Calculated properties

Sr2YTaO6 (space group I4/m); DFT (r2SCAN); density 6.36 g/cm^3
Os1 P4 Si2 (space group P1); DFT (r2SCAN); density 5.37 g/cm^3; energy above the convex hull of competing phases 5 meV/atom; E_coh 4.83 eV/atom
Ca2 La1 Si1 Sn1 (space group Cmcm), treated as non-magnetic; r2SCAN+rVV10; density 4.32 g/cm^3; E_coh 4.00 eV/atom; DOS at the Fermi level 0.576 per eV per atom
Ga5 In2 P5 Sb2 (space group R3m); DFT (r2SCAN); density 4.792 g/cm^3; ⟨d_NN⟩ 2.435 Å; unit cell dimension a 4.087 Å; length of lattice vector c 70.20 Å; ⟨d⟩ from the P site to its 4 NNs 2.466 Å
a-ITO (In:Sn = 50:50); r2SCAN+rVV10 (remark: a learned potential made the glass); density 6.786 g/cm^3; modulus of elasticity 115.496 GPa; average cation coordination 5.782; average bond length 2.111 Å; formation energy per atom (E_form) -1.772 eV/atom
As3 Ba2 P1 Pd4 (space group P-4m2); DFT (r2SCAN); density 7.64 g/cm^3
Ag1 O5 Se1 V1 (space group Pbcm); DFT (r2SCAN); density 4.83 g/cm^3
amorphous antimony-tellurium-selenium (46 at.% Sb, 39 at.% Te and 15 at.% Se); r2SCAN+rVV10 (remark: a learned potential made the glass); density 5.735 g/cm^3; modulus of elasticity 19.511 GPa; average number of nearest neighbors per atom 2.696; average bond length 2.846 Å; formation energy per atom (E_form) -0.030 eV/atom
Au3Ti10N9 (space group R-3m); DFT (r2SCAN); density 8.26 g/cm^3; energy above the convex hull of competing phases 12 meV/atom; E_coh 6.20 eV/atom; DOS at the Fermi level 0.40 per eV per atom
cubic InP (space group F-43m); r2SCAN+rVV10; density 4.75 g/cm^3; energy above the convex hull of competing phases -251 meV/atom; E_coh 3.45 eV/atom; vs experiment: density = 4.791 g/cm³ (zinc-blende, 300 K, X-ray density from lattice constant), cohesive energy = 3.48 eV per atom
Au2 Cr1 Nb1 V4 (space group P-4m2); DFT (r2SCAN); density 10.13 g/cm^3; energy above the convex hull of competing phases 60 meV/atom; E_coh 4.49 eV/atom; DOS at the Fermi level 0.74 per eV per atom
La2MgCu4Al3 (space group P-4m2); DFT (r2SCAN); density 5.49 g/cm^3
a-Zn-Ga-Si-O (cation ratio Zn:Ga:Si = 58:32:10); r2SCAN+rVV10 (remark: a learned potential made the glass); density 5.01 g/cm^3
nickel-yttrium metallic glass (77 at.% Ni and 23 at.% Y); DFT (r2SCAN) (remark: a learned potential made the glass); density 7.524 g/cm^3; formation energy per atom (E_form) -0.190 eV/atom
NiMn2O4 (space group P2/m); r2SCAN+U; density 5.06 g/cm^3; energy above the convex hull of competing phases 72 meV/atom
chalcopyrite CuGaS2; DFT (r2SCAN); density 4.41 g/cm^3; energy above the convex hull of competing phases -68 meV/atom; E_coh 3.87 eV/atom; vs experiment: density = 4.35 g/cm³ (gallite, calculated from X-ray cell)